Calculated properties

Compound & Space group & Functional & Result \\
\hline
MnSnCl6 & R3 & DFT-LDA & unit-cell volume (hexagonal axes) 553.9 Å³; number of formula units Z 3 \\
orthorhombic CsGa2Ge3SnTe2 & Amm2 & DFT (PBEsol) & unit-cell volume (Z = 2) 533.9 Å³ \\